Simulation summary

r2SCAN+rVV10 predicts that orthorhombic LuMn2PbTe8 [Amm2, #38] has a unit cell volume (24 atoms) of 754.6 Å³.
r2SCAN-L predicts that cubic F6GeSr [Fm-3m, #225] has a cell volume V (Z = 4) of 597.0 Å³.
DFT (r2SCAN) gives NaTaO2 [P63/mmc] a volume of the conventional unit cell of 86.56 Å³ and a number of formula units Z of 2.
DFT (PBEsol) gives tetragonal Ta4VW5 [P4/mmm, #123] a conventional cell volume (10 atoms) of 160.6 Å³.
PET-OMAD-S (machine-learned potential) predicts that zinc-blende GeSn has a unit cell volume of 228.1 Å³ and a number of atoms in the cell of 8.
BLYP gives ZrSnSiGeO8 [I-4m2] a unit cell volume of 292.7 Å³, a number of atoms in the cell of 24 and a volume per atom of 12.19 Å³.
DFT (PBE) gives rhombohedral AlGaO3 [R3c, #161] a cell volume V (hexagonal axes) of 282.0 Å³ and a number of atoms in the cell of 30.
BEEF-vdW gives tetragonal GaIr2Ta [P4/mmm, #123] a cell volume of 60.97 Å³ and a number of atoms in the cell of 4.
DFT (PBEsol) gives CuFe [Cmmm] a volume of the conventional unit cell (12 atoms) of 134.9 Å³.
PET-OMAD-S (machine-learned potential) gives α-cristobalite O2Si a unit cell volume of 178.1 Å³ and a number of atoms in the cell of 12.
DFT (r2SCAN) gives orthorhombic Au2GaSrZn [F222, #22] a unit cell volume of 431.6 Å³ and a number of atoms in the cell of 20.
DFT (r2SCAN) predicts that tetragonal BaCo2Se2 [I4/mmm, #139] has a unit cell volume of 206.1 Å³ and a number of formula units Z of 2.